DFT results

Calculations on tetragonal PtRhO₄ (space group #109) with r2SCAN yield a convex hull distance ΔE_hull of 11 meV/atom, a cohesion energy of 4.53 eV atom⁻¹, a density of states at the Fermi energy of 0.37 per eV per atom, an unrenormalized Sommerfeld coefficient γ_0 of 5.16 mJ/(mol K²), a density of 9.43 g/cm3 and a formation energy E_f calculated with spin–orbit coupling (SOC) of -0.799 eV atom⁻¹.
Calculations on Ti3NiS6 (space group R-3) with PBEsol+DMFT yield an electronic heat capacity coefficient of 11.98 mJ/(mol K²). Measurements on Ni0.3333TiS2 (alloy) find a Sommerfeld coefficient of 10 mJ/(mol K²).
Calculations on trigonal BaZnBe₂(BO₃)₂F₂ (space group #147) with r2SCAN yield a C_V,m at 50 K of 31 J/(mol K), a C_V,m at 100 K of 87 J/(mol K), a C_V,m at 200 K of 168 J/(mol K), a C_V,m at 298 K of 220 J/(mol K), a C_V,m at 600 K of 297 J/(mol K) and a C_V,m at 1000 K of 328 J/(mol K).
With PBEsol+DMFT, we obtain for TiNb3S4Se4 (space group P3m1) an electronic heat capacity coefficient of 24.88 mJ/(mol K²).